Simulation summary

When BaAgSb (P$\bar{6}$m2, hexagonal) is calculated with r2SCAN+rVV10 shifted to the HSE06 gap, the n$_∞$ is 3.38, the high-frequency relative permittivity is 11.4, the n(589 nm) is 4.80, the long-wavelength birefringence is 0.673, the birefringence (λ = 589 nm) is 1.324 and the photon energy hν at the 1 per micron onset of direct absorption is 1.43 eV.
When K$_2$TaCl$_6$ (potassium hexachlorotantalate(IV)) (Fm$\bar{3}$m, cubic) is calculated with r2SCAN+rVV10 shifted to the HSE06 gap, the n$_∞$ is 2.03, the high-frequency relative permittivity is 4.12, the n(589 nm) is 1.52, the photon energy hν at the 1 per micron onset of direct absorption is 1.46 eV, the computed E$_{onset}$ − E$_g$ is 0.30 eV and the photon energy hν at the 10 per micron onset of direct absorption is 1.47 eV. When K2TaCl6 (phase not stated) is measured, the refractive index is 1.789.
When RbBeCl$_3$ (C2/m, monoclinic) is calculated with r2SCAN+rVV10 shifted to the HSE06 gap, the n$_∞$ is 1.65, the high-frequency relative permittivity is 2.72, the n(589 nm) is 1.66, the long-wavelength birefringence is 0.021, the birefringence (λ = 589 nm) is 0.022 and the ν$_d$ is 56.
We ran r2SCAN shifted to the HSE06 gap on Ba$_5$Ga$_6$O$_{14}$ (Cmc2$_1$, orthorhombic) and found that its n$_∞$ is 1.81, its high-frequency relative permittivity is 3.26, its n(589 nm) is 1.83, its long-wavelength birefringence is 0.017, its birefringence (λ = 589 nm) is 0.018 and its ν$_d$ is 41.
When NaCeClF$_4$ (C2/m, monoclinic) is calculated with r2SCAN shifted to the HSE06 gap, the n$_∞$ is 1.73, the high-frequency relative permittivity is 2.98, the n(589 nm) is 1.87, the long-wavelength birefringence is 0.323, the birefringence (λ = 589 nm) is 0.542 and the photon energy hν at the 1 per micron onset of direct absorption is 2.37 eV.
We ran r2SCAN+U shifted to the HSE06 gap on Sr$_2$NiMoO$_6$ (strontium nickel molybdate) (I4/m, tetragonal) and found that its n$_∞$ is 2.26, its high-frequency relative permittivity is 5.11, its n(589 nm) is 2.37, its long-wavelength birefringence is 0.003, its birefringence (λ = 589 nm) is 0.009 and its ν$_d$ is 15.
We ran r2SCAN shifted to the HSE06 gap on ZnAlF$_5$ (C2/c, monoclinic) and found that its n$_∞$ is 1.41, its high-frequency relative permittivity is 2.00, its n(589 nm) is 1.42, its long-wavelength birefringence is 0.013, its birefringence (λ = 589 nm) is 0.013 and its ν$_d$ is 120.